{"compound": "WFeNiIr", "space_group": "I-4m2", "method": "r²SCAN", "asymmetry parameter η of the W EFG tensor": 0.00, "EFG tensor eigenvalue V_zz for Fe [×10²¹ V/m²]": 3.61, "asymmetry parameter η of the Fe EFG tensor": 0.00, "EFG tensor eigenvalue V_zz for Ni [×10²¹ V/m²]": -1.48, "asymmetry parameter η of the Ni EFG tensor": 0.00}